{"formula": "V₂Au₃Zn", "sg": "No. 123", "xc": "r2SCAN", "remark": "not the ground state; doubtful", "volume of the unit cell (6 atoms) [Å³]": 92.64}
{"formula": "Ba₈Hf₇TiO₂₄", "sg": "No. 99", "xc": "r2SCAN", "volume of the unit cell [Å³]": 575.6, "number of formula units Z": 1}
{"formula": "KYTi₂O₆", "sg": "No. 38", "xc": "SevenNet-0 (machine-learned potential)", "unit cell volume (Z = 2) [Å³]": 243.0}
{"formula": "LaI₃", "sg": "No. 176", "xc": "r2SCAN", "unit cell volume (8 atoms) [Å³]": 328.6, "volume per atom [Å³]": 41.08}
{"formula": "Co2NiSn2S2", "sg": "C2/m", "xc": "MACE-MPA-0 (machine-learned potential)", "cell volume V [Å³]": 221.2, "number of formula units Z": 2, "volume per atom [Å³]": 15.80}
{"formula": "geversite (PtSb₂)", "xc": "PET-OMat-S (machine-learned potential)", "cell volume [Å³]": 280.8, "number of formula units Z": 4}
{"formula": "HfZrB₂", "sg": "No. 123", "xc": "MACE-MPA-0 (machine-learned potential)", "unit-cell volume [Å³]": 58.33, "number of formula units Z": 1, "volume per atom [Å³]": 14.58}
{"formula": "MnFe₃Pd₁₂", "sg": "No. 123", "xc": "r2SCAN", "unit cell volume (Z = 1) [Å³]": 231.8}
{"formula": "BaSr₂La₄O₉", "sg": "No. 146", "xc": "r2SCAN", "volume of the unit cell (hexagonal axes, 48 atoms) [Å³]": 908.9, "volume per atom [Å³]": 18.93}
{"formula": "KLaHf2O6", "sg": "Pmm2", "xc": "r2SCAN", "unit cell volume [Å³]": 139.0, "number of atoms in the cell": 10, "volume per atom [Å³]": 13.90}
{"formula": "Sn₄Se₃S", "sg": "No. 221", "xc": "PBE", "conventional cell volume [Å³]": 216.3, "number of formula units Z": 1}
{"formula": "TiNiGe2Si2", "sg": "C2", "xc": "r2SCAN", "volume of the unit cell (12 atoms) [Å³]": 172.4, "volume per atom [Å³]": 14.36}
{"formula": "L12 Ti3Al", "sg": "Pm-3m", "xc": "r2SCAN", "volume of the unit cell [Å³]": 66.36, "number of formula units Z": 1}
{"formula": "Au₅In₃", "sg": "No. 63", "xc": "r2SCAN", "unit cell volume (32 atoms) [Å³]": 652.8}
{"formula": "ScInOCl₂", "sg": "No. 63", "xc": "r2SCAN+rVV10", "conventional cell volume [Å³]": 456.0, "number of formula units Z": 4}
{"formula": "Ni₄Cu₄Al", "sg": "No. 139", "xc": "r2SCAN", "unit-cell volume [Å³]": 199.8, "number of formula units Z": 2}
{"formula": "In₄ClI₃", "sg": "No. 156", "xc": "LDA", "unit-cell volume [Å³]": 260.0, "number of formula units Z": 1}
{"formula": "MgSc₂SnO", "sg": "No. 123", "xc": "MACE-MPA-0 (machine-learned potential)", "unit cell volume (5 atoms) [Å³]": 98.18}
{"formula": "Fe₁₄(BF₄)₃F₃₉", "sg": "No. 146", "xc": "r2SCAN+U", "cell volume V (hexagonal axes) [Å³]": 2603, "number of formula units Z": 3}
{"formula": "C4H6S2", "sg": "P21/c", "xc": "r2SCAN+D3(BJ)-ATM", "volume of the conventional unit cell [Å³]": 554.8, "number of formula units Z": 4}
{"formula": "Li₂Mn₃CuP₃", "sg": "No. 129", "xc": "r2SCAN", "volume of the unit cell [Å³]": 277.7, "number of atoms in the cell": 18}
{"formula": "WGeSi", "sg": "No. 12", "xc": "PET-OMAD-S (machine-learned potential)", "volume of the unit cell [Å³]": 339.4, "number of formula units Z": 8}
{"formula": "ordered K₀.₅Li₀.₅Br", "sg": "No. 123", "xc": "PBEsol", "conventional cell volume [Å³]": 115.1, "number of atoms in the cell": 4}
{"formula": "FePd₂Ag", "sg": "No. 123", "xc": "PBEsol", "unit cell volume (Z = 1) [Å³]": 57.50}